Calculated properties

- 9R-carborundum: HSE06+D3 calculated smallest direct gap 4.47 eV, ρ 3.31 g/cc; vs expt.: SiC (3C, F-43m): smallest direct gap 6.0 eV (298 K); SiC (alpha, P63mc): density 3.15 g/cm³ (single crystal)
- anti-K2NiF4-type Ba₄Bi₂O: HSE06 calculated smallest direct gap 1.06 eV, calculated band gap with SOC 0.48 eV, calculated Eg^dir (with SOC) 0.48 eV
- FeGa2Al (space group P2/m): r2SCAN calculated smallest direct gap 0.73 eV
- monoclinic BaZnTi₂O₆ (space group C2/c, no. 15): HSE06 calculated smallest direct gap 4.90 eV, calculated band gap with SOC 4.88 eV